First-principles data

[r²SCAN with HSE06 band edges] GeSiS4 (space group #82), Dy replacing Ge (remark: further charges may be stable): ZPL energy for electron capture by the 0 charge state = 2.67 eV, reorganization energy for electron capture by the q = 0 defect = 1.39 eV, photoluminescence peak energy for radiative recombination of a conduction-band electron with the defect in charge state 0 = 1.28 eV, emission linewidth at 300 K for electron capture by the 0 charge state = 0.66 eV
[r2SCAN] ordered Hf0.5Zr0.5O2 (space group Pc), La–C complex (La_Zr–C_O), an ordered alloy: binding energy Eb for C_O²⁺ + La_Zr⁻ ⇌ (C_O-La_Zr)⁺ (positive = bound) = 0.97 eV, binding energy Eb for C_O⁺ + La_Zr⁻ ⇌ (C_O-La_Zr)⁰ (positive = bound) = 0.86 eV, binding energy Eb for C_O⁰ + La_Zr⁻ ⇌ (C_O-La_Zr)⁻ (positive = bound) = 0.64 eV, binding energy Eb for C_O²⁻ + La_Zr⁻ ⇌ (C_O-La_Zr)³⁻ (positive = bound) = -0.86 eV
[r2SCAN] Sc8O3N5 (space group R-3m): lightness (L*) = 61, colour parameter a* = 43, CIELAB b* = 55, CIELAB chroma C* = 70
[r2SCAN] zircon (ZrSiO4), at 600 K: frequency at 50% cumulative lattice thermal conductivity = 112 1/cm, frequency at 90% cumulative lattice thermal conductivity = 310 1/cm
[r2SCAN] beta-Sn: bulk modulus B = 54 GPa; vs expt.: bulk modulus = 53 GPa
[r2SCAN] Y2(SeO3)3 (space group P63/m): conduction-band density-of-states effective mass = 1.4 m₀, Nc at 300 K = 4.3e+19 per cm³, energy separation between the two lowest conduction bands = 0.11 eV, valence-band hole effective mass = 9.7 m₀, hole density-of-states effective mass = 16 m₀, effective density of states in the valence band at 300 K = 1.6e+21 per cm³
[r²SCAN+rVV10] FrHS3 (space group P21): energy above the convex hull = 34 meV per atom, density = 3.81 g/cm³, formation energy with SOC = -0.539 eV/atom
[r²SCAN+rVV10] KGe3P3 (space group C2/m): density = 3.53 g/cm³, E_compound − E_competing phases = 51 meV per atom, E_coh = 3.60 eV/atom
[HSE06] LiYMo6Se8 (space group P1): theoretical smallest direct band-gap energy Eg,dir = 1.68 eV, theoretical Eg (with SOC) = 1.52 eV
[r²SCAN+rVV10] C16H4N4Cl4 (space group P-1): energy above the convex hull = 316 meV per atom, E_coh = 5.49 eV/atom, density = 1.90 g/cm³
[r²SCAN+rVV10] Cs2TlAlAs2 (space group Ibam): abs(CQ) for As = 24.5 MHz, highest zero-field quadrupole resonance frequency of the As nuclei = 13.9 MHz
[r²SCAN with HSE06 band edges] AgScS2 (space group P-3m1), S-site F (F_S), in the growth that favours it most: E_f(q = +1, EF = E_VBM) = 0.12 eV, E_f(q = -1, EF = E_VBM) = 3.62 eV
[r²SCAN+SOC] Fe2Rh3Al (space group Cmmm): magnetic polarization J (spin only) = 1.29 T
[SevenNet-l3i5 (machine-learned potential)] NiCuGe (space group Amm2) (remark: without LO-TO splitting): highest optical phonon frequency at Γ = 333 1/cm
[r²SCAN+rVV10] Fr2BiCuBr6 (space group Fm-3m): bismuth 6s occupation number per atom = 2.0, VBM-referenced center of mass of the occupied Bi 6s partial DOS = -10.83 eV, bismuth 6p occupation number per atom = 2.1, copper 3d occupation number per atom = 9.8, VBM-referenced center of mass of the occupied Cu 3d partial DOS = -1.20 eV, bromine 4p occupation number per atom = 5.5
[r2SCAN] Mg2Ir5GaB2 (space group P4/mbm), (100) surface plane, terminated by Ir over Mg: direction-averaged surface stress (tensile positive) = 2.4 N/m